ordered ScMg0.25Zn0.75 (#166) / DFT-r2SCAN / real permittivity ε′ at 633 nm: 1.3 / dielectric loss factor ε″ at 633 nm wavelength: 18
LaNi3Au2 (P6/mmm) / DFT-r2SCAN / real permittivity ε′ at 633 nm: -2.7 / dielectric loss factor ε″ at 633 nm wavelength: 22
AuNb2Zr2 (#139) / DFT-r2SCAN / real permittivity ε′ at 633 nm: -6.5 / dielectric loss factor ε″ at 633 nm wavelength: 27
IrSc3Si3 (#12) / DFT-r2SCAN / real permittivity ε′ at 633 nm: 6.6 / dielectric loss factor ε″ at 633 nm wavelength: 14
In4Pt4Mg3 (#71) / DFT-r2SCAN / real permittivity ε′ at 633 nm: -14 / dielectric loss factor ε″ at 633 nm wavelength: 16
K2YHfS4 (P2/m) / DFT-r2SCAN / real permittivity ε′ at 633 nm: 4.0 / dielectric loss factor ε″ at 633 nm wavelength: 0.22
Rh4NiMn5 (#123) / DFT-r2SCAN / real permittivity ε′ at 633 nm: -6.4 / dielectric loss factor ε″ at 633 nm wavelength: 19
InAu2Lu (#225) / DFT-r2SCAN / real permittivity ε′ at 633 nm: -21 / dielectric loss factor ε″ at 633 nm wavelength: 11
Pd6SiSb2 (#189) / DFT-r2SCAN / real permittivity ε′ at 633 nm: -1.3 / dielectric loss factor ε″ at 633 nm wavelength: 28
AgLaSi2 (#63) / DFT-r2SCAN / real permittivity ε′ at 633 nm: 1.1 / dielectric loss factor ε″ at 633 nm wavelength: 17
Rh3ZrHf2 (#123) / DFT-r2SCAN / real permittivity ε′ at 633 nm: -2.0 / dielectric loss factor ε″ at 633 nm wavelength: 13
PtPdLaSi (#129) / DFT-r2SCAN / real permittivity ε′ at 633 nm: 4.6 / dielectric loss factor ε″ at 633 nm wavelength: 14